r2SCAN+rVV10 shifted to the HSE06 gap predicts that KTlPu2Cl8 (P2/m) has a refractive index in the long-wavelength limit of 1.81, an ε_inf of 3.29, a refractive index n (λ = 589 nm) of 1.85, a zero-frequency electronic birefringence Δn(0) of 0.015, a birefringence at 589 nm of 0.018 and a V-number of 35. r2SCAN+rVV10 shifted to the HSE06 gap predicts that C8H12CuN6O6 (P-1) has a refractive index in the long-wavelength limit of 1.74, an ε_inf of 3.03, a refractive index n (λ = 589 nm) of 1.79, a zero-frequency electronic birefringence Δn(0) of 0.451, a birefringence at 589 nm of 0.506 and a V-number of 19. r2SCAN shifted to the HSE06 gap predicts that Cu2AuF6 (C2/c) has a refractive index in the long-wavelength limit of 1.79, an ε_inf of 3.20, a refractive index n (λ = 589 nm) of 1.91, a zero-frequency electronic birefringence Δn(0) of 0.314, a birefringence at 589 nm of 0.434 and a V-number of 6.0. r2SCAN+rVV10 shifted to the HSE06 gap predicts that Ho7FeI12 (R-3) has a refractive index in the long-wavelength limit of 2.76, an ε_inf of 7.59, a refractive index n (λ = 589 nm) of 2.74, a zero-frequency electronic birefringence Δn(0) of 0.242, a birefringence at 589 nm of 0.171 and a direct absorption edge (α = 1 μm⁻¹) of 0.60 eV.